Computed values

ordered Cu3Ta0.5Nb0.5S4 in P-4m2, tetragonal / DFT-r2SCAN / in-plane (ab) electron effective mass: 1.4 m₀ / conduction-band effective mass along c: 1.2 m₀
Co4Si3O12 in I-42d, tetragonal / DFT-r2SCAN / shear modulus: 121 GPa / Young's modulus: 308 GPa
Ca2SbBr in C2/c, monoclinic, 121Sb Mössbauer spectrum / r2SCAN+rVV10 / ⟨δ⟩ relative to InSb: 1.65 mm/s
In5Ga2Sn4 intermetallic in P2/m, monoclinic / DFT-r2SCAN / ⟨q_Bader⟩(In): 0.09 e / ⟨q_Bader⟩(Ga): -0.09 e / ⟨q_Bader⟩(Sn): -0.07 e
ordered In0.25Ga0.75Te0.5Se0.5 in Cm, monoclinic, sheet, 2 layers / GW (G0W0@r2SCAN) / calculated E_gap: 1.7 eV
Ti4Mo2Si5 in Ibam / DFT-r2SCAN / Drude plasma energy ħΩ_p: 2.44 eV / Fermi velocity vF (rms): 3.01 ×10⁵ m/s / bulk resistivity × electron mean free path: 26.5 ×10⁻¹⁶ Ω m² / minimum plasma energy ħω_p: 1.17 eV / highest plasma frequency ωp in any direction: 3.12 eV / figure of merit ρλ along the optimal transport axis: 17.1 ×10⁻¹⁶ Ω m²
CoPd3Al6 intermetallic in P3m1, trigonal / DFT-r2SCAN / spectral position of the reflectivity minimum: 390 nm / reflectivity at the dip: 37 %
ordered Hf0.6Zr0.4 in Cmcm, orthorhombic / DFT-r2SCAN / Fermi-level DOS including spin-orbit effects: 0.69 per eV per atom / atomization energy per atom with SOC: 5.84 eV/atom
barium copper iridium oxide (Ba4CuIr2O9) in P1, triclinic / DFT-HSE06 / calculated E_gap: 1.5 eV
Ni13Rh2 intermetallic in P-1, triclinic / DFT-r2SCAN / average volume of nickel atoms by Bader partitioning: 10.6 Å³ / average volume of rhodium atoms by Bader partitioning: 14.1 Å³
Sc4RhZn2In intermetallic in R-3m, rhombohedral / DFT-r2SCAN / mean imaginary part of the interband dielectric function from 800 to 2500 nm: 31
barium magnesium hydride (BaMgH4) in Cmcm, orthorhombic, Bi on the Mg site, 1 in 8 / WC (remark: doubtful: it includes the strain energy of another functional's geometry) / substitutional energy: 3.7 eV
potassium uranium zirconium selenide (K4U3ZrSe8) in R-3m, rhombohedral / r2SCAN+rVV10 / nearest-neighbour Zr–Se distance: 2.81 Å / nearest-neighbour U–Se distance: 2.93 Å / nearest-neighbour K–Se distance: 3.23 Å
BaSr2CaZn intermetallic in P4/mmm, tetragonal / DFT-r2SCAN / nearest-neighbour Ca–Zn distance: 3.02 Å / nearest-neighbour Sr–Zn distance: 3.17 Å / nearest-neighbour Ba–Sr distance: 4.37 Å
α-dimagnesium tricarbide / DFT-r2SCAN / E(VB) − E(VB−1): 0.00 eV
MgSn(AsO4)2 in C2/m, monoclinic / DFT-r2SCAN / rms displacement of Mg along the a axis at 298 K: 0.083 Å / square root of the b-axis mean-square displacement of Mg at 298 K: 0.101 Å / root-mean-square displacement of magnesium along the c axis at 298 K: 0.079 Å / rms displacement of Sn along the a axis at 298 K: 0.069 Å / square root of the b-axis mean-square displacement of Sn at 298 K: 0.067 Å / root-mean-square displacement of tin along the c axis at 298 K: 0.062 Å
ordered Cs0.8K0.2I in I4/mmm, tetragonal / r2SCAN shifted to the HSE06 gap with spin–orbit coupling / threshold energy for direct absorption of 1 per micrometer: 4.62 eV / calculated absorption onset energy minus bandgap: 0.04 eV / threshold energy for direct absorption of 10 per micrometer: 5.22 eV / direct optical absorption coefficient α at λ = 589 nm: 0.00 per μm / ideal PCE at 0.5 μm absorber thickness (direct transitions only): 0.0 %
zinc beryllium selenide (ZnBeSe2) in P-4m2, tetragonal, holes / r2SCAN with spin–orbit coupling / S at carrier concentration 1e+18 cm⁻³ and T = 600 K: 573 uV/K / S at carrier concentration 1e+19 cm⁻³ and T = 600 K: 379 uV/K / S at carrier concentration 1e+20 cm⁻³ and T = 600 K: 210 uV/K / S at carrier concentration 1e+21 cm⁻³ and T = 600 K: 88 uV/K
Ca5V3O13 in P-1 / r2SCAN+U / largest site-resolved magnetic moment: 0.87 Bohr magnetons / μ0M: 0.00 T / lowest energy among non-FM spin configurations, referenced to FM: -5.6 meV per magnetic atom
rubidium osmium oxide (Rb2OsO3) in P63/m, hexagonal / r2SCAN+rVV10 shifted to the HSE06 gap / long-wavelength refractive index: 1.74 / ε_inf: 3.04 / real part of the complex refractive index at 589 nm: 1.78 / birefringence Δn at long wavelengths: 0.089 / double refraction for 589 nm light: 0.090 / Abbe's number: 26
zirconium titanium gallium nitride (ZrTi2GaN) in P4/mmm, tetragonal / DFT-r2SCAN / logarithmic derivative of the magnetic moment with respect to volume: 4.06 / bulk modulus of elasticity: 161 GPa
Cu3Zn7 intermetallic in C2/m, monoclinic / DFT-r2SCAN / interband imaginary permittivity ε″ at 3 eV: 9.7 / interband imaginary permittivity ε″ at 5 eV: 5.6
Pd3Te2 (010) [Cmcm]/PdS2 (001) [Pbca] junction / r2SCAN+rVV10 / shortest film–substrate distance: 2.35 Å / dipole-induced potential shift at the interface: -0.0250 eV
strontium magnesium tetrafluoride (SrMgF4) in Cmc21, orthorhombic, Li on the Mg site / DD-RSH-CAM (remark: further charges may be stable) / (0/-1) defect level above the top of the valence band: 4.07 eV / (0/-1) defect level below the bottom of the conduction band: 9.31 eV